DFT results

crystal & space group & case & method & remark & result \\
\hline
AlNi2Y & No. 194 & - & DFT (r2SCAN) & - & interband imaginary permittivity ε″ at 3 eV 8.0; interband imaginary permittivity ε″ at 5 eV 6.4 \\
BiMg2Na3O6 & No. 12 & - & DFT (r2SCAN) & - & effective mass of holes at 7° to the c-axis 3.7 m₀; hole eff. mass (7° from bc-plane normal) 5.3 m₀; effective hole mass parallel to b 6.5 m₀ \\
Na3Tl3PuBr8 & R-3m & - & r2SCAN+U & - & highest spin moment in any atom-centred sphere 5.53 μB \\
Hf2MgO5 & No. 63 & Mg_i & r2SCAN with HSE06 band edges & further charges may be stable & FWHM at 300 K of the luminescence from hole capture by a centre of charge 0 0.69 eV \\
Ca2MnO6Ta & No. 11 & - & hybrid DFT (HSE06) & - & calculated electronic band gap 2.45 eV \\
Cl7Cs2Mn2Rb & No. 139 & - & hybrid DFT (HSE06) & - & calculated electronic band gap 5.46 eV \\
CoSi & No. 12 & - & DFT (r2SCAN) & - & electric field gradient Vzz at Co 1.15 ×10²¹ V/m²; η of the EFG at Co 0.70; Co NQCC (absolute value) 11.7 MHz; maximum cobalt nuclear quadrupole resonance (NQR) frequency 2.38 MHz; electric field gradient Vzz at Si -2.71 ×10²¹ V/m²; η of the EFG at Si 0.17 \\
Tl2MnF5 & P4/mmm & - & r2SCAN+U & - & E_hull 7 meV per atom; density 6.19 g/cm^3; E_form (SOC) -2.351 eV per atom \\